{"formula": "SrCaZrPbO6", "sg": "R3", "xc": "HSEsol+SOC", "remark": "doubtful: it includes the strain energy of another functional's geometry", "energy of mixing from Ca2ZrPbO6 and Sr2ZrPbO6 in the R3 structure [meV/atom]": 10.19}